Au4Mg3Ca2 (P21/c) by r²SCAN -> nearest neighbours (Mg–Au) 2.72 Å, nearest neighbours (Ca–Au) 3.01 Å
Cu2Zr2P3 (C2/m) by r²SCAN -> nearest neighbours (Cu–P) 2.27 Å, nearest neighbours (Zr–P) 2.65 Å
C28H22Cl2N2 (P-1) by r²SCAN+rVV10 -> nearest neighbours (H–N) 1.06 Å, nearest neighbours (C–H) 1.08 Å, nearest neighbours (C–C) 1.35 Å, nearest neighbours (H–Cl) 1.96 Å
C14H12N6O6Zn (P21/c) by r²SCAN+rVV10 -> nearest neighbours (Zn–N) 2.08 Å
Li2Na3I3Br2 (I4/mmm) by r²SCAN+rVV10 -> nearest neighbours (Li–Br) 2.52 Å, nearest neighbours (Na–Br) 2.98 Å, nearest neighbours (Na–I) 3.10 Å
CaY6Te8 (Fm-3m) by r²SCAN+rVV10 -> nearest neighbours (Y–Te) 3.07 Å, nearest neighbours (Ca–Te) 3.15 Å
Ta2Hf2C3 (C2/m) by r²SCAN -> nearest neighbours (Ta–C) 2.16 Å, nearest neighbours (Hf–C) 2.22 Å
Ag7PS6 (P213) by r²SCAN -> nearest neighbours (P–S) 2.06 Å, nearest neighbours (Ag–S) 2.40 Å
Pu2SrLiN4 (Cmcm) by r²SCAN -> nearest neighbours (Li–N) 1.94 Å, nearest neighbours (Pu–N) 2.20 Å, nearest neighbours (Sr–N) 2.68 Å
Sb3O4F (Cc) by r²SCAN -> nearest neighbours (Sb–O) 1.96 Å, nearest neighbours (Sb–F) 2.03 Å
Sn2Cs2Se2S (C2/m) by r²SCAN+rVV10 -> nearest neighbours (Sn–S) 2.55 Å, nearest neighbours (Sn–Se) 2.73 Å, nearest neighbours (Cs–S) 3.55 Å
PtF6 (Pnma) by r²SCAN+rVV10 -> nearest neighbours (Pt–F) 1.86 Å
FeNbO4 (I-4m2) by r²SCAN+U -> nearest neighbours (Nb–O) 1.97 Å, nearest neighbours (Fe–O) 1.99 Å
NbSc2N3 (Pnma) by r²SCAN -> nearest neighbours (Nb–N) 2.20 Å, nearest neighbours (Sc–N) 2.22 Å
PrSiAs3 (Pna21) by r²SCAN -> nearest neighbours (Si–As) 2.31 Å, nearest neighbours (As–As) 2.53 Å, nearest neighbours (Pr–As) 3.06 Å
Au2SiTe4 (I-42m) by r²SCAN+rVV10 -> nearest neighbours (Si–Te) 2.54 Å, nearest neighbours (Au–Te) 2.69 Å